At the DFT-r2SCAN level, VTa2TiC4 (No. 10) shows a magnetic moment per formula unit of 0.00 μB.
At the r²SCAN+rVV10 level, Bi3Zr2Sc3 (No. 193) shows a magnetic moment per formula unit of 0.00 μB.